orthorhombic BaLaCuSi$_3$ [Fmmm] | DFT (r2SCAN) | interband ε2 (0.5 eV) 20 | interband ε2 (0.75 eV) 16 | interband ε2 (1 eV) 14 | interband ε2 (1.25 eV) 14 | interband ε2 (1.5 eV) 16 | interband ε2 (2 eV) 16